Calculated properties

[rev-vdW-DF2] SbBN2 [P-6m2]: cell volume = 55.24 Å³, number of atoms in the cell = 4
[PBEsol] Zr4C3N [Pm-3m]: cell volume = 100.1 Å³, number of atoms in the cell = 8, volume per atom = 12.51 Å³
[PET-OMat-S (machine-learned potential)] NaYVO4 [I4mm]: cell volume (Z = 2) = 170.7 Å³
[r2SCAN] RhPd3 [Cmmm]: cell volume (Z = 2) = 116.8 Å³